Simulation summary

CoNiP in P4/nmm
functional: PBEsol+DMFT
Sommerfeld coefficient γ: 1.452 mJ/(mol K²)

LiMgLa2Ru2Si4 in C222, #21, +3% biaxial strain parallel to (001), zero out-of-plane strain
functional: PBEsol+DMFT
Sommerfeld coefficient γ: 18.47 mJ/(mol K²)